[rVV10] HfNb2S6 (No. 162): mean atomic volume = 20.7 A^3/atom
[DFT (r2SCAN)] Nb2BSb (No. 194): ρab (phonon-limited, 300 K) = 44.56 μΩ·cm, e-ph resistivity at room temperature (I ∥ c) = 15.48 μΩ·cm, electron-phonon coupling parameter = 0.317, mean free path le of conduction electrons at room temperature = 7.865 nm
[r²SCAN+U] Cr2PaTiO8 (No. 119): E_above_hull = 267 meV/atom, calculated density = 5.91 g/cm^3, formation enthalpy with spin-orbit coupling = -2.738 eV/atom
[DFT-PBEsol] Ca2Au3Si (Pmm2): B0 = 70 GPa
[DFT (r2SCAN)] Ga3AlPAs3 (No. 25), -1.5% uniaxial strain parallel to [010]: lowest optical-branch frequency at the BZ center (negative for an imaginary mode) = 72.61 cm^-1, average electronic part of the relative permittivity = 10.05, static refractive index n(0) averaged over directions = 3.170
[hybrid DFT (HSE06)] a-O0.6Zn0.2Sn0.2, interstitial boron (remark: this method failed its lab check; a learned potential made the glass; only 3 of 6 sites gave a value; the carrier often lies away from the defect): standard deviation of the (+3/+1) charge transition level above the VBM across sites = 0.08 eV
[the RPA on formation and cohesion (on r²SCAN's orbitals)] chalcopyrite cadmium tin diphosphide (No. 122): atomisation energy per atom within the random phase approximation (RPA) = 2.92 eV/atom
[r²SCAN+rVV10] TlCaBrCl2 (No. 63): E_above_hull = 21 meV/atom, atomization energy per atom = 3.78 eV/atom, calculated density = 4.56 g/cm^3, formation enthalpy with spin-orbit coupling = -2.008 eV/atom
[DFT (r2SCAN)] CaMgIn (No. 194): mean atoms-in-molecules (AIM) charge on Ca = 1.30 e, mean atoms-in-molecules (AIM) charge on Mg = 1.17 e, mean atoms-in-molecules (AIM) charge on In = -2.48 e
[HSE06+SOC] interface of CdS0.75Se0.25 with InAs0.0625P0.9375, (110) orientation, at the in-plane lattice constant of InP (remark: this method failed a lab check: barrier for electrons): conduction band lineup (second layer measured from the first layer) = 0.207 eV
[DFT (r2SCAN)] VRhSn (F-43m) (remark: without LO-TO splitting): highest Γ-point phonon frequency = 227 cm^-1
[HSE06+SOC] zinc aluminate spinel, hole carriers: peak relaxation-time-normalized power factor at room temperature = 33 ×10¹⁰ W/(m K² s), peak relaxation-time-normalized power factor at 600 K = 69 ×10¹⁰ W/(m K² s), peak relaxation-time-normalized power factor at 900 K = 88 ×10¹⁰ W/(m K² s)